Simulation summary

Pm-3m BaMoO3(100) on Pnma Ca2Si(001); r²SCAN+rVV10 with HSE06 band edges (remark: this method failed a lab check: a barrier's change between two metals on one substrate); Schottky barrier height for electrons: 0.64 eV; Schottky barrier height for holes: 0.04 eV
KNaSe3 in Cmc21, no. 36; r²SCAN+rVV10; 3p-projected electron count per K site in the occupied bands: 6.0; K 3p-band center vs. VBM (occupied states): -13.51 eV; 4p-projected electron count per Se site in the occupied bands: 4.5; Se 4p-band center vs. VBM (occupied states): -2.34 eV
Mg6TaNbN6 in Amm2, no. 38; r²SCAN; E_form: -0.95 eV atom⁻¹
Ti3Ta2Nb7 in Immm, no. 71; r²SCAN; absorptive part of the interband relative permittivity at 3 eV: 17; absorptive part of the interband relative permittivity at 5 eV: 16
RbRe2O2F9 in P2/c; r²SCAN+rVV10; Curie–Weiss θ: -1.4 K
rhombohedral perovskite cesium trichlorogermanate, geometry: r2SCAN-rVV10; evGW0; theoretical direct band gap: 3.57 eV
Ba(O2)5 in P4/mcc, no. 124; r²SCAN+rVV10; conduction-band effective mass: 3.30 m_e
La2Bi2TeSe in P4mm; r²SCAN+rVV10; ħω_p (intraband, unscreened): 4.46 eV; smallest principal value of unscreened ħω_p: 0.46 eV; first (lowest) plasmon energy: 14.64 eV; αs (opaque sample): 48 %; T_lum (film thickness 10 nm): 53 %; hyperbolic window width: 1.44 eV
yttrium orthotantalate (YTaO4) in I41/amd, no. 141; r²SCAN; calculated density: 6.305 g/cm³; mean NN distance: 1.921 Å; lattice constant a: 7.254 Å; lattice parameter c: 6.683 Å; average Ta-site bond length (4 nearest neighbors): 1.850 Å; vs observed: YTaO4 (phase not stated): density = 7.5 g/cm³ (Nb-activated phosphor)
Nb(110) on a MgTiO3(0001) (ilmenite structure) substrate; r²SCAN+rVV10 with HSE06 band edges; Schottky barrier height for electrons: 0.49 eV
CsBeBr2Cl in Cmc21, no. 36; PBEsol (remark: doubtful); mh* (harmonic average over directions): 1.499 m_e
distrontium rhodate (Sr2RhO4) in I41/acd, no. 142; r²SCAN; unscreened plasma frequency: 2.00 eV; rms Fermi velocity ⟨v_F²⟩^(1/2): 2.37 ×10⁵ m/s; electrical resistivity times electron MFP: 31.8 ×10⁻¹⁶ Ω m²; ħω_p,min: 0.21 eV; Drude plasma energy (maximum over directions): 2.44 eV; ρλ along the most favorable axis: 21.3 ×10⁻¹⁶ Ω m²
LiPt7 in Fm-3m, no. 225; r²SCAN; principal plasma energy ratio ħω_p,mid/ħω_p,max: 1; solar absorption efficiency of a flat surface: 19 %; visible light transmission (VLT) at 10 nm film thickness: 20 %; −ε′/ε″ (532 nm): 1.34; R at 532 nm: 77 %; difference in reflectivity between polarization directions at a wavelength of 532 nm: 0 points
Ta2Nb3W3 in Immm, no. 71; r²SCAN; N(EF) including spin-orbit coupling: 0.79 per eV per atom; E_coh (SOC): 7.13 eV atom⁻¹
zirconium silicon telluride (ZrSiTe) in P4/nmm, no. 129, V_Si⁰ defect, Si-rich growth conditions; r²SCAN+rVV10; defect formation energy: 2.35 eV
wurtzite ZnO in P63mc, In on Zn's site next to a vacancy of Zn; r²SCAN; charge-state transition level (+1/0) referenced to the VBM: -0.18 eV; charge-state transition level (0/−1) referenced to the VBM: 0.27 eV
dimagnesium silicide (Mg2Si) in Fm-3m, no. 225, -1% (001) biaxial strain; PBEsol; lowest q = 0 optical phonon frequency ν_opt (minus sign if imaginary): 255.3 cm^-1
Au2BiTe in R-3m, no. 166; r²SCAN+rVV10; 5s-projected electron count per Te site in the occupied bands: 1.9; occupied Te 5s band center relative to the Fermi level: -11.68 eV; 5p-projected electron count per Te site in the occupied bands: 4.4; occupied Te 5p band center relative to the Fermi level: -3.53 eV
Rb2NaNiBr6 in R-3m, no. 166; r²SCAN+U+rVV10; net magnetic moment μ: 0.00 μB/atom
MgPb3TeS2Se in P1; PBEsol; mean atomic volume: 26.4 A^3/atom
VRuCo2 in P4/mmm, no. 123; PET-OMat-S (machine-learned potential); modulus of rigidity (Hill average): 136.7 GPa; E_VRH: 343.7 GPa; elastic modulus C11: 344.0 GPa; elastic modulus C12: 198.4 GPa; elastic modulus C13: 168.0 GPa; elastic modulus C33: 363.3 GPa
Mg5PdPt6 in Immm, no. 71; r²SCAN; DOS at the Fermi level: 0.31 per eV per atom
CsNbOCl4 in C2, no. 5; r²SCAN+rVV10; electron DOS effective mass: 4.2 m_e; 300 K effective density of conduction-band states NC: 2.2e+20 cm^-3; energy distance from the lowest conduction band to the next: 0.62 eV; mh: 3.2 m_e; hole density-of-states effective mass: 6.5 m_e; effective density of states in the valence band at 300 K: 4.1e+20 cm^-3
cinnabar mercury(II) telluride; r²SCAN; powder SHG coefficient: 24.0 pm/V; largest second-harmonic generation d coefficient for all-parallel polarisations: 34.8 pm/V; Miller's rule coefficient Δ: 0.010 pm/V